DFT results

crystal & space group & case & method & tensile surface stress τ averaged over in-plane directions [N/m] \\
\hline
(001) In2Sr3O6 surface & #139 & O termination above Sr & r2SCAN & 0.6 \\
(010) CdHg3Se4 surface & #31 & Hg2Se2 termination above HgCdSe2 & r2SCAN+rVV10 & 0.4 \\
(010) K6Si2OS6 surface & #14 & K termination above S and K & r2SCAN+rVV10 & 0.2 \\
(114) Pd4La3Ge4 surface & #71 & Ge termination above Ge and LaPd & r2SCAN & 0.6 \\
Y3Ni2Ge3 & Cmcm & (010) surface, ending in 2 Y over 2 Ge & r2SCAN & 1.6 \\
(20-1) Ni5La2B4 surface & #12 & B termination above La & r2SCAN & 2.3 \\
antiperovskite Mn3IrN & Pm-3m & (110) surface, ending in half a plane of Mn over MnIrN & r2SCAN & 1.0 \\
Sc3Ru3GeP2 & P-62m & (10-10) surface, ending in Sc over P & r2SCAN & 1.8 \\
(112) AuCuCaSi2 surface & #119 & Si termination above CaCuAu & r2SCAN & 0.5 \\
(010) Pt3Sc2Si2 surface & #55 & Sc termination above Si & r2SCAN & 1.0 \\
(10-11) Fe2Mn3Si3 surface & #193 & Mn termination above FeSi & r2SCAN & 2.0 \\
(011) MoPt2-type Ni2V surface & - & Ni termination above V & r2SCAN & 3.6 \\